DFT results

## monoclinic intermetallic V$_2$Pd$_4$Au$_3$ (C2/m, monoclinic)
r2SCAN meta-GGA results
V 3d partial density of states at the Fermi level per eV per V atom: 1.29
Pd 4d partial density of states at the Fermi level per eV per Pd atom: 0.38
Au 5d partial density of states at the Fermi level per eV per Au atom: 0.12